Calculated properties

rVV10 run on Sn3Ti2S7Se3 (P3m1) finished: shear modulus (VRH average) = 20.51 GPa, aggregate Young's modulus Y (VRH) = 52.03 GPa, stiffness matrix element C11 = 114.8 GPa, stiffness matrix element C12 = 33.30 GPa, stiffness matrix element C13 = 15.34 GPa, stiffness matrix element C33 = 36.72 GPa
MACE-MPA-0 (machine-learned potential) run on Ga5N4Sb (I-4m2) (remark: doubtful: it relaxed to a cell whose proportions differ from the given one's by over 8%) finished: shear modulus (VRH average) = 16.28 GPa, aggregate Young's modulus Y (VRH) = 45.78 GPa, stiffness matrix element C11 = 160.5 GPa, stiffness matrix element C12 = 29.54 GPa, stiffness matrix element C13 = 61.90 GPa, stiffness matrix element C33 = 104.8 GPa
PET-OMAD-S (machine-learned potential) run on Al6TaTi (C2/m) finished: shear modulus (VRH average) = 86.36 GPa, aggregate Young's modulus Y (VRH) = 206.0 GPa, Poisson's ratio ν_H in the Hill approximation = 0.193, longitudinal acoustic velocity (polycrystalline average) = 6.600 km s⁻¹, transverse acoustic velocity v_T in polycrystalline form = 4.072 km s⁻¹, elastic-constant Debye temperature T_D = 535.5 K
rVV10 run on Sc3BiSeTe5 (Cm) finished: shear modulus (VRH average) = 18.65 GPa, aggregate Young's modulus Y (VRH) = 46.82 GPa, Poisson's ratio ν_H in the Hill approximation = 0.255
PET-OMAD-S (machine-learned potential) run on Au3La2Si (Pmm2) (remark: doubtful: it relaxed to a cell whose proportions differ from the given one's by over 8%) finished: shear modulus (VRH average) = 26.61 GPa, aggregate Young's modulus Y (VRH) = 72.07 GPa, Poisson's ratio ν_H in the Hill approximation = 0.354, longitudinal acoustic velocity (polycrystalline average) = 3.287 km s⁻¹, transverse acoustic velocity v_T in polycrystalline form = 1.562 km s⁻¹, elastic-constant Debye temperature T_D = 184.6 K
LDA run on ordered CaSe0.25Te0.75 (Cmmm) finished: shear modulus (VRH average) = 29.65 GPa, aggregate Young's modulus Y (VRH) = 73.79 GPa, Poisson's ratio ν_H in the Hill approximation = 0.244, longitudinal acoustic velocity (polycrystalline average) = 4.402 km s⁻¹, transverse acoustic velocity v_T in polycrystalline form = 2.560 km s⁻¹
PBEsol run on BeCd3S3Te (P3m1) finished: shear modulus (VRH average) = 7.37 GPa, aggregate Young's modulus Y (VRH) = 21.18 GPa, stiffness matrix element C11 = 58.11 GPa, stiffness matrix element C12 = 54.76 GPa, stiffness matrix element C13 = 43.30 GPa, stiffness matrix element C33 = 121.1 GPa
PET-OMAD-S (machine-learned potential) run on Pb4CdSTe4 (R3m) finished: shear modulus (VRH average) = 16.92 GPa, aggregate Young's modulus Y (VRH) = 45.01 GPa, stiffness matrix element C11 = 63.66 GPa, stiffness matrix element C12 = 31.30 GPa, stiffness matrix element C13 = 37.00 GPa, stiffness matrix element C33 = 59.38 GPa
PET-OMat-S (machine-learned potential) run on GaHf4S8 (F-43m) finished: shear modulus (VRH average) = 21.54 GPa, aggregate Young's modulus Y (VRH) = 54.90 GPa, stiffness matrix element C11 = 66.95 GPa, stiffness matrix element C12 = 27.28 GPa, stiffness matrix element C44 = 22.77 GPa, Poisson's ratio ν_H in the Hill approximation = 0.274
PET-OMAD-S (machine-learned potential) run on GaBiO3 (R3c) finished: shear modulus (VRH average) = 45.02 GPa, aggregate Young's modulus Y (VRH) = 120.0 GPa, stiffness matrix element C11 = 240.1 GPa, stiffness matrix element C12 = 128.7 GPa, stiffness matrix element C13 = 54.00 GPa, stiffness matrix element C33 = 165.9 GPa
PET-MAD-S 1.6 (machine-learned potential) run on SrRa2Br6 (P-62m) finished: shear modulus (VRH average) = 12.21 GPa, aggregate Young's modulus Y (VRH) = 32.33 GPa, stiffness matrix element C11 = 48.04 GPa, stiffness matrix element C12 = 25.52 GPa, stiffness matrix element C13 = 22.55 GPa, stiffness matrix element C33 = 40.14 GPa
MACE-MPA-0 (machine-learned potential) run on Al2Pd4TiSc (P4/mmm) finished: shear modulus (VRH average) = 22.59 GPa, aggregate Young's modulus Y (VRH) = 64.04 GPa, stiffness matrix element C11 = 194.4 GPa, stiffness matrix element C12 = 74.74 GPa, stiffness matrix element C13 = 127.7 GPa, stiffness matrix element C33 = 128.5 GPa
r2SCAN run on ordered PbS0.25Te0.75 (R3m) finished: shear modulus (VRH average) = 19.04 GPa, aggregate Young's modulus Y (VRH) = 48.30 GPa, stiffness matrix element C11 = 61.75 GPa, stiffness matrix element C12 = 19.10 GPa, stiffness matrix element C13 = 26.92 GPa
Stillinger-Weber (force field) run on CdHg5SSe5 (P3m1) finished: shear modulus (VRH average) = 21.52 GPa, aggregate Young's modulus Y (VRH) = 56.92 GPa, stiffness matrix element C11 = 83.69 GPa, stiffness matrix element C12 = 39.65 GPa, stiffness matrix element C13 = 36.54 GPa, stiffness matrix element C33 = 88.64 GPa
SevenNet-0 (machine-learned potential) run on OsCoBa2O6 (Fm-3m) finished: shear modulus (VRH average) = 34.00 GPa, aggregate Young's modulus Y (VRH) = 91.15 GPa, Poisson's ratio ν_H in the Hill approximation = 0.341, longitudinal acoustic velocity (polycrystalline average) = 4.328 km s⁻¹, transverse acoustic velocity v_T in polycrystalline form = 2.128 km s⁻¹, elastic-constant Debye temperature T_D = 297.2 K
PET-OMAD-S (machine-learned potential) run on Zn2In2GaGe (P-1), P-1 order with 67% unlike pairs finished: shear modulus (VRH average) = 12.81 GPa, aggregate Young's modulus Y (VRH) = 35.70 GPa, maximum zone-centre phonon frequency ω_max of the modelled cell = 183.3 cm-1, Poisson's ratio ν_H in the Hill approximation = 0.394, longitudinal acoustic velocity (polycrystalline average) = 3.204 km s⁻¹, transverse acoustic velocity v_T in polycrystalline form = 1.340 km s⁻¹
PET-MAD-S 1.6 (machine-learned potential) run on SnTi2N (P6_3/mmc) finished: shear modulus (VRH average) = 65.69 GPa, aggregate Young's modulus Y (VRH) = 168.6 GPa, stiffness matrix element C11 = 203.1 GPa, stiffness matrix element C12 = 84.24 GPa, stiffness matrix element C13 = 92.29 GPa, stiffness matrix element C33 = 223.7 GPa
PET-OMat-S (machine-learned potential) run on ordered Ge0.1Sn0.9 (R3m) finished: shear modulus (VRH average) = 19.66 GPa, aggregate Young's modulus Y (VRH) = 49.97 GPa, stiffness matrix element C11 = 66.20 GPa, stiffness matrix element C12 = 24.07 GPa, stiffness matrix element C13 = 18.34 GPa, stiffness matrix element C33 = 72.98 GPa
PET-OMAD-S (machine-learned potential) run on MgAgAs-type NiLuSb finished: shear modulus (VRH average) = 54.23 GPa, aggregate Young's modulus Y (VRH) = 139.2 GPa, stiffness matrix element C11 = 205.4 GPa, stiffness matrix element C12 = 57.98 GPa, stiffness matrix element C44 = 44.07 GPa, Poisson's ratio ν_H in the Hill approximation = 0.283
Stillinger-Weber (force field) run on ordered Cd0.8Hg0.2S0.2Se0.2Te0.6 (Cm) finished: shear modulus (VRH average) = 23.11 GPa, aggregate Young's modulus Y (VRH) = 59.67 GPa, maximum zone-centre phonon frequency ω_max of the modelled cell = 343.9 cm-1, enthalpy of mixing ΔH_mix from the Cm end members Cd5SSeTe3 and Hg5SSeTe3 = -11.38 meV per atom, Poisson's ratio ν_H in the Hill approximation = 0.291, longitudinal acoustic velocity (polycrystalline average) = 3.556 km s⁻¹
EAM (force field) run on NiCoTa4 (Cmme), (1+1) SL finished: shear modulus (VRH average) = 50.12 GPa, aggregate Young's modulus Y (VRH) = 136.4 GPa, Poisson's ratio ν_H in the Hill approximation = 0.361, longitudinal acoustic velocity (polycrystalline average) = 3.923 km s⁻¹, transverse acoustic velocity v_T in polycrystalline form = 1.831 km s⁻¹, elastic-constant Debye temperature T_D = 245.8 K
SevenNet-l3i5 (machine-learned potential) run on PtFeTi2 (P4/mmm) (remark: doubtful: it relaxed to a cell whose proportions differ from the given one's by over 8%) finished: shear modulus (VRH average) = 42.83 GPa, aggregate Young's modulus Y (VRH) = 118.1 GPa, stiffness matrix element C11 = 209.4 GPa, stiffness matrix element C12 = 146.1 GPa, stiffness matrix element C13 = 137.3 GPa, stiffness matrix element C33 = 195.8 GPa
MACE-MPA-0 (machine-learned potential) run on Mn2Ti3GaS8 (R-3m), on the lattice of Mn2Cr3GaS8 finished: shear modulus (VRH average) = 31.72 GPa, aggregate Young's modulus Y (VRH) = 84.90 GPa, stiffness matrix element C11 = 126.1 GPa, stiffness matrix element C12 = 58.26 GPa, stiffness matrix element C13 = 68.41 GPa, stiffness matrix element C33 = 150.7 GPa
PET-OMat-S (machine-learned potential) run on RuAsS (P2_1) finished: shear modulus (VRH average) = 101.4 GPa, aggregate Young's modulus Y (VRH) = 246.5 GPa, Poisson's ratio ν_H in the Hill approximation = 0.215, longitudinal acoustic velocity (polycrystalline average) = 6.344 km s⁻¹, transverse acoustic velocity v_T in polycrystalline form = 3.821 km s⁻¹, elastic-constant Debye temperature T_D = 493.4 K
PBEsol run on Cr2Mg2O7 (C2/m) finished: shear modulus (VRH average) = 52.15 GPa, aggregate Young's modulus Y (VRH) = 136.9 GPa, largest local spin magnetic moment μ_spin = 0.799 Bohr magnetons, Poisson's ratio ν_H in the Hill approximation = 0.312, longitudinal acoustic velocity (polycrystalline average) = 7.485 km s⁻¹, transverse acoustic velocity v_T in polycrystalline form = 3.910 km s⁻¹
SevenNet-0 (machine-learned potential) run on IrCo2PdGa4 (C2/m), C2/m order (remark: doubtful: this method may have relaxed the cell to another structure than the given one) finished: shear modulus (VRH average) = 13.71 GPa, aggregate Young's modulus Y (VRH) = 39.91 GPa
PBEsol run on TiNa2F6 (P-31m), fixed Ag2TiF6 cell finished: shear modulus (VRH average) = 15.79 GPa, aggregate Young's modulus Y (VRH) = 38.76 GPa, stiffness matrix element C11 = 41.49 GPa, stiffness matrix element C12 = 12.63 GPa, stiffness matrix element C13 = 12.91 GPa
PBEsol run on ScNaSe2 (P6_3/mmc), fixed NaScS2 cell finished: shear modulus (VRH average) = 37.12 GPa, aggregate Young's modulus Y (VRH) = 96.85 GPa, stiffness matrix element C11 = 134.4 GPa, stiffness matrix element C12 = 59.36 GPa, stiffness matrix element C13 = 56.88 GPa
PET-MAD-S 1.6+D3(BJ) (machine-learned potential) run on TiAgCuFr2Se4 (C222) finished: shear modulus (VRH average) = 16.18 GPa, aggregate Young's modulus Y (VRH) = 40.92 GPa, Poisson's ratio ν_H in the Hill approximation = 0.265, longitudinal acoustic velocity (polycrystalline average) = 2.881 km s⁻¹, transverse acoustic velocity v_T in polycrystalline form = 1.630 km s⁻¹, elastic-constant Debye temperature T_D = 174.2 K
MACE-MPA-0 (machine-learned potential) run on NiCoZr2 (P2_1/m) finished: shear modulus (VRH average) = 36.90 GPa, aggregate Young's modulus Y (VRH) = 101.1 GPa, Poisson's ratio ν_H in the Hill approximation = 0.370, longitudinal acoustic velocity (polycrystalline average) = 4.891 km s⁻¹, transverse acoustic velocity v_T in polycrystalline form = 2.218 km s⁻¹, elastic-constant Debye temperature T_D = 291.8 K
HSE06 run on FeScSrBaO6 (F-43m) (remark: not the ground state) finished: shear modulus (VRH average) = 99.87 GPa, aggregate Young's modulus Y (VRH) = 248.1 GPa, stiffness matrix element C11 = 288.1 GPa, stiffness matrix element C12 = 96.54 GPa, stiffness matrix element C44 = 102.7 GPa, largest local spin magnetic moment μ_spin = 2.727 Bohr magnetons
PET-OMat-S (machine-learned potential) run on InAg4La (Cmmm) finished: shear modulus (VRH average) = 21.31 GPa, aggregate Young's modulus Y (VRH) = 57.73 GPa, Poisson's ratio ν_H in the Hill approximation = 0.354, longitudinal acoustic velocity (polycrystalline average) = 3.349 km s⁻¹, transverse acoustic velocity v_T in polycrystalline form = 1.591 km s⁻¹, elastic-constant Debye temperature T_D = 188.7 K